DFT results

Q: What does r2SCAN give for Ni3Pt [Pmm2]?
A: The absorption of a small sphere in water (400 to 700 nm) is 14 μm²/μm³ and the absorption of a small sphere in water (700 to 1350 nm) is 3.2 μm²/μm³.